According to DFT-HSE06, Sc2AlCo3 (space group R-3m) (remark: doubtful: it relaxed to a cell whose proportions differ from the given one's by over 8%) has a unit cell volume (hexagonal axes) of 249.8 Å³ and a number of formula units Z of 3.
At the r2SCAN+D3(BJ) level, zirconium tetrachloride (space group P2/c, #13) (remark: doubtful) shows a unit cell volume of 272.8 Å³ and a number of formula units Z of 2.
At the PET-OMat-S (machine-learned potential) level, VTi<sub>2</sub>C<sub>2</sub>N (space group I4mm, #107) shows a unit cell volume (Z = 2) of 115.4 Å³.
At the r2SCAN+rVV10 level, BiBr (space group Cmcm) shows a unit cell volume of 282.2 Å³ and a number of atoms in the cell of 8.
At the rev-vdW-DF2 level, GST124 (space group R3m, #160) shows a unit cell volume (hexagonal axes, Z = 3) of 654.7 Å³.
According to vdW-DF2, Ni<sub>3</sub>Co<sub>3</sub>FeMn (space group Cccm, #66) has a unit cell volume (32 atoms) of 383.3 Å³.
According to DFT-r2SCAN, tetragonal ErNiGa5 (space group P4/mmm) has a unit cell volume of 117.9 Å³, a number of atoms in the cell of 7 and a volume per atom of 16.85 Å³.
According to PET-OMat-S (machine-learned potential), Pd<sub>5</sub>V<sub>4</sub>Nb (space group P4/mmm, #123) has a unit cell volume (Z = 1) of 146.5 Å³.
At the r2SCAN+rVV10 level, RhAt3 (space group C2/m) shows a unit cell volume of 562.9 Å³ and a number of formula units Z of 4.
At the r2SCAN+U level, perovskite MnTlO<sub>3</sub> shows a unit cell volume of 231.2 Å³, a number of atoms in the cell of 20 and a volume per atom of 11.56 Å³.
According to r2SCAN+rVV10, Sc<sub>3</sub>CsO<sub>5</sub> (space group C2/m, #12) has a unit cell volume of 552.6 Å³ and a number of atoms in the cell of 36.
According to DFT-r2SCAN, Ag<sub>2</sub>CoY<sub>3</sub> (space group P4/mmm, #123) has a unit cell volume of 134.1 Å³ and a number of atoms in the cell of 6.
At the DFT-r2SCAN level, CuRhTa (space group Imm2, #44) shows a unit cell volume (6 atoms) of 86.04 Å³.
According to optB86b-vdW, AlGa<sub>3</sub>NAs<sub>3</sub> (space group Pm, #6) has a unit cell volume (Z = 1) of 156.0 Å³.
According to DFT-PBEsol, ZnPt<sub>2</sub>ScSr (space group I-4m2, #119) has a unit cell volume (Z = 2) of 206.6 Å³.
According to DFT-r2SCAN, Fe<sub>5</sub>VSc<sub>3</sub> (space group R-3m, #166) has a unit cell volume (hexagonal axes) of 813.8 Å³ and a number of formula units Z of 6.
According to r2SCAN+SOC, vanadium monoboride (space group Pnma, #62) has a unit cell volume of 71.96 Å³ and a number of formula units Z of 4.
At the DFT (LDA) level, spinel CdAl2O4 (space group Fd-3m) shows a unit cell volume (56 atoms) of 573.8 Å³.
According to DFT (LDA), gallium nitride (space group P6<sub>3</sub>/mmc, #194) has a unit cell volume of 37.51 Å³, a number of atoms in the cell of 4 and a volume per atom of 9.378 Å³.
According to PET-OMat-S+D3(BJ) (machine-learned potential), Ga<sub>3</sub>Sc<sub>2</sub>YN<sub>6</sub> (space group Cm, #8) has a unit cell volume of 267.0 Å³ and a number of formula units Z of 2.
According to optB88-vdW, Al<sub>2</sub>AsSb (space group C222, #21) has a unit cell volume of 638.2 Å³ and a number of formula units Z of 6.
At the DFT-r2SCAN level, Pt<sub>3</sub>Ru (space group Cmmm, #65) shows a unit cell volume of 118.7 Å³ and a number of formula units Z of 2.
According to WC, ZrCu (space group Pm-3m, #221) has a unit cell volume (2 atoms) of 33.55 Å³ and a volume per atom of 16.78 Å³.
According to mBEEF, iridium monoboride (space group P6<sub>3</sub>/mmc, #194) has a unit cell volume (4 atoms) of 40.56 Å³.
According to r2SCAN+rVV10, Ce3SnO8 (space group Pm-3m) has a unit cell volume of 153.1 Å³ and a number of atoms in the cell of 12.
At the DFT-PBEsol level, Hf<sub>6</sub>Si<sub>2</sub>BC (space group C2/m, #12) shows a unit cell volume (Z = 2) of 331.1 Å³.
At the DFT-r2SCAN level, Al<sub>2</sub>Sc<sub>5</sub>N<sub>7</sub> (space group R-3m, #166) shows a unit cell volume (hexagonal axes, Z = 3) of 440.4 Å³.
At the MACE-MPA-0 (a learned potential that was trained on PBE), at its own relaxed structure and not DFT's level, orthorhombic lithium borohydride shows a unit cell volume of 227.0 Å³, a number of atoms in the cell of 24 and a volume per atom of 9.460 Å³.
At the r2SCAN+SOC level, IrCu2 (space group Immm) shows a unit cell volume (Z = 2) of 75.76 Å³.
According to DFT-r2SCAN, B2 ruthenium aluminide has a unit cell volume of 26.60 Å³ and a number of formula units Z of 1.
At the r2SCAN+rVV10 level, CdPb<sub>3</sub>K<sub>8</sub>Cl<sub>16</sub> (space group C2/m, #12) shows a unit cell volume of 1669 Å³ and a number of atoms in the cell of 56.
At the CHGNet 0.3.0+D3(BJ) (machine-learned potential) level, rhombohedral Ag2TiWO6 (space group R3) shows a unit cell volume (hexagonal axes) of 392.3 Å³ and a number of atoms in the cell of 30.